According to r²SCAN+D3(BJ)-ATM, Pt₂S₃Se₃Ti (Cm, monoclinic) (-0.75% biaxial strain parallel to (001)) has a volume of 20.7 Å³/atom.
According to r²SCAN, IrY (Cmcm, orthorhombic) has a ρ_calc of 10.77 g/cm³, a formation energy with respect to competing phases of 60 meV atom⁻¹, an E_coh per atom of 6.43 eV per atom and a density of states at the Fermi level of 0.26 per eV per atom.
According to r²SCAN+rVV10, Cl₃CsOsRe₂Se₄ (Cc, monoclinic) has a ρ_calc of 6.27 g/cm³, a formation energy with respect to competing phases of -6 meV atom⁻¹ and an E_coh per atom of 4.59 eV per atom.
According to PBE0, the Al_Hf defect in ordered Hf₀.₅Zr₀.₅O₂ (Pc, monoclinic) (ordered alloy) (remark: the host may rearrange around Al_Hf(+1)) has a donor level (+/0) above E_v of 0.89 eV.
At the r²SCAN level, Fe14AlSi (P4/mmm) shows a bulk elastic modulus of 171 GPa.
According to r²SCAN, RaSrBiCmO₆ (P1̄, triclinic) has a ΔE_hull of 26 meV atom⁻¹, an E_coh per atom of 5.15 eV per atom, a ρ_calc of 8.81 g/cm³, a total magnetization of 0.00 μB per formula unit and a SOC-corrected formation energy of -2.466 eV per atom.
At the r²SCAN with HSE06 band edges level, the S_P defect in Ge₂P₂Sr (P4₂mc, tetragonal) (growth conditions giving the lowest defect formation energy) shows a formation energy in the +1 charge state with the Fermi level at the valence band maximum of 1.05 eV and a formation energy in the 0 charge state with the Fermi level at the valence band maximum of 2.16 eV.
According to HSE, the Pd_Ti defect in rutile titanium(IV) oxide (remark: further charges may be stable) has an acceptor level (0/-) above E_v of 1.92 eV, an acceptor level (0/-) below E_c of 1.49 eV, a double acceptor level (-/2-) above E_v of 2.13 eV, a double acceptor level (-/2-) below E_c of 1.27 eV, a triple acceptor level (2-/3-) above E_v of 3.19 eV and a triple acceptor level (2-/3-) below E_c of 0.21 eV.
At the r²SCAN level, Rb2K6Hg3O (C2/m) shows a D(E_F) with spin-orbit interaction of 0.60 per eV per atom.
At the HSE06+D3(BJ) level, Bi₃S₄ (R3̄m, rhombohedral) (-1.6% biaxial strain parallel to (0001)) shows a D(E) averaged from about 0.2 eV below to about 0.2 eV above E_F of 0.299 states/eV per atom and a mean in-plane stress (negative in compression) of -1.646 GPa.
At the r²SCAN+rVV10 level, C₁₄H₂₀CoCuN₄O₁₂ (P1̄, triclinic) shows a magnetisation μ_0M of 0.050 T.
According to r²SCAN, BiMgO₆Te (P3̄1c, trigonal) has a D(E_F) with spin-orbit interaction of 0.25 per eV per atom.
At the r²SCAN+D3(BJ)-ATM level, the neutral Y_Pd defect (site 3 of 4) in Nb₂Pd₉Y (I4/mmm, tetragonal) (24-site supercell) shows a D(E) averaged from about 0.4 eV below to about 0.4 eV above E_F of 0.469 states/eV per atom.
According to SG4, CsF₆LiZr (P312, trigonal) has a direction-averaged hole mass m_h (harmonic mean) of 2.744 mₑ.
At the r²SCAN level, N_Si at the abrupt SiO₂/Si(111) interface (sheet concentration of 0.65×10¹⁴ atoms/cm²) (remark: another sort of site lies lower; includes band bending; an idealized interface; this method failed its lab check) shows a ΔV_dopant (electron energy, SiO₂ − Si) of -0.08 eV.
At the GGA-PBEsol level, CdAl2O4 (Imma) shows a formation energy from the elements of -2.32 eV per atom. Experiment gives CdAl2O4 (phase not stated) a formation enthalpy of -458.8 kcal/mol (298 K).
At the HSE06+SOC level, holes in the valence band of Ag₂Se₃Si (Cc, monoclinic) shows a Seebeck coefficient at 300 K and a carrier concentration of 1e+18 cm⁻³ of 651 μV/K, a Seebeck coefficient at 300 K and a carrier concentration of 1e+19 cm⁻³ of 453 μV/K, a Seebeck coefficient at 300 K and a carrier concentration of 1e+20 cm⁻³ of 262 μV/K and a Seebeck coefficient at 300 K and a carrier concentration of 1e+21 cm⁻³ of 91 μV/K.
At the a learned potential level, amorphous Si58Al42 oxide shows a volumetric mass density of 2.404 g/cm³, an atomic density (N) of 71.789 atoms/nm³ and an average cation CN of 4.095.
At the r²SCAN level, Cu3NiAl8 (Pm-3m) shows a wavenumber of the lowest-lying optical phonon at the Brillouin zone centre (negative if imaginary) of 164.3 cm-1.
According to r²SCAN+rVV10, cubic CoSi₂(110)/cubic Lu₂O₃(110) has a minimum atom–atom distance between film and substrate of 1.68 Å and an interfacial dipole energy of 2.44 eV.
At the rev-vdW-DF2 level, LiNSr (P4₂/mmc, tetragonal) shows a formation energy from the elements of -0.63 eV per atom.
According to PET-OMat-S (machine-learned potential), AuCoPdSn₂ (P3m1, trigonal) has an elastic stiffness coefficient c44 of 22.24 GPa, a Poisson's ratio ν_H in the Hill approximation of 0.396, an aggregate compressional wave velocity V_P of 3.644 km/s, an isotropic aggregate V_S of 1.511 km/s and a Debye characteristic temperature from elastic data of 191.8 K.
At the rVV10 level, HfS₄Se₆Sn₄ (P3m1, trigonal) (fixed Sn₄GeS₄Se₆ cell) (remark: without LO-TO splitting) shows a maximum zone-center phonon frequency (no LO-TO splitting) of 305 cm-1.
According to r²SCAN, LiAlO₂ (lithium aluminium oxide) (I4₁/amd, tetragonal) has a ρ_calc of 3.53 g/cm³, a formation energy with respect to competing phases of 35 meV atom⁻¹ and an E_coh per atom of 5.65 eV per atom. Experiment gives it a density of 3.51 g/cm³ (δ).